Q: What does r2SCAN+rVV10 give for orthorhombic Bi₂Y₃Se in Immm, orthorhombic?
A: The field gradient Vzz (Bi) is -1.55 ×10²¹ V/m², the field gradient's asymmetry (Bi) is 0.10, the quadrupole coupling size (Bi) is 15.8 MHz, the highest NQR line (Bi) is 2.63 MHz, the field gradient Vzz (Se) is -2.72 ×10²¹ V/m² and the field gradient's asymmetry (Se) is 0.08.

Q: What does r2SCAN+rVV10 shifted to the HSE06 gap give for monoclinic PuCaNa₂Se₄ in P2/m, monoclinic?
A: The refractive index at long wavelengths is 2.50, the electronic permittivity is 6.26, the refractive index at 589 nm is 2.98, the birefringence at long wavelengths is 0.318, the birefringence at 589 nm is 1.029 and the onset of direct absorption at 1 per μm is 1.51 eV.

Task: estimate the r2SCAN result for a P-for-C substitution neighboring a Cl-for-C substitution in 4H-SiC in P6₃mc, hexagonal.
Answer: transition level above valence band (+3/+2) 1.29 eV, transition level above valence band (+2/+1) 1.88 eV, transition level above valence band (+1/0) 2.09 eV and transition level above valence band (0/-1) 2.61 eV

Q: What does r2SCAN give for the hexagonal CuHoSi (0001) surface in P6₃/mmc, hexagonal (terminated by CuSi over Ho)?
A: The work function is 5.05 eV.

Task: estimate the HSE06 result for orthorhombic AgKF₃ in Pnma, orthorhombic.
Answer: calculated band gap 2.07 eV

Task: estimate the r2SCAN result for V2Co3Ru in Cmmm.
Answer: largest spin moment within a sphere 1.38 μB

Task: estimate the r2SCAN shifted to the HSE06 gap result for cubic MgSrRb₂H₆ in Fm3̄m, cubic.
Answer: onset of direct absorption at 10 per μm 4.82 eV, direct absorption at 589 nm 0.00 per μm and efficiency of an ideal solar cell 0.5 μm thick by direct absorption 0.0 %

Task: estimate the r2SCAN result for α-Sn2P2O7 in P21/c (remark: has imaginary modes; without LO-TO splitting).
Answer: top optical phonon 1163 cm⁻¹

Task: estimate the r2SCAN result for monoclinic RuZnLaSrO₆ in Pc, monoclinic.
Answer: Curie Weiss temperature -98 K

Task: estimate the r2SCAN result for tetragonal Sn₃AlMg₄Sr₂ in P4̄m2, tetragonal.
Answer: wavelength (dip in reflectance) 660 nm and reflectance (dip in reflectance) 42 %

Task: estimate the r2SCAN+U+rVV10 result for monoclinic C₄H₈MnN₂O₆ in C2/c, monoclinic.
Answer: mean on site force constant (N) 887 N/m, mean on site force constant (H) 234 N/m, mean on site force constant (Mn) 147 N/m, mean on site force constant (C) 936 N/m and mean on site force constant (O) 417 N/m

Q: What does r2SCAN+U give for orthorhombic MnRb₂O₃ in Cmcm, orthorhombic?
A: The nearest neighbours (Mn–O) is 1.76 Å and the nearest neighbours (Rb–O) is 2.83 Å.

Q: What does r2SCAN give for tetragonal Ga₂CuCo in P4/mmm, tetragonal?
A: The energy of formation is -0.10 eV per atom.

Q: What does r2SCAN+rVV10 give for monoclinic Y₄LaAs₅ in C2/m, monoclinic?
A: The unscreened plasma energy of free electrons is 1.54 eV, the lowest plasmon is 10.85 eV, the sunlight absorbed by an opaque piece is 63 %, the daylight through a 10 nm film is 42 %, the width of hyperbolic range is 0.00 eV and the mean interband ε2 from 800 to 2500 nm is 7.1.

Q: What does AM05 give for monoclinic VNbB₈ in C2/m, monoclinic?
A: The density of states within about 0.4 eV of the Fermi level is 0.310 states/eV per atom.

Task: estimate the r2SCAN+rVV10 shifted to the HSE06 gap result for triclinic ordered Sb₂Se₂.₂₅S₀.₇₅ in P1̄, triclinic.
Answer: calculated onset above band gap 0.16 eV, onset of direct absorption at 10 per μm 1.98 eV, direct absorption at 589 nm 15 per μm and efficiency of an ideal solar cell 0.5 μm thick by direct absorption 26.8 %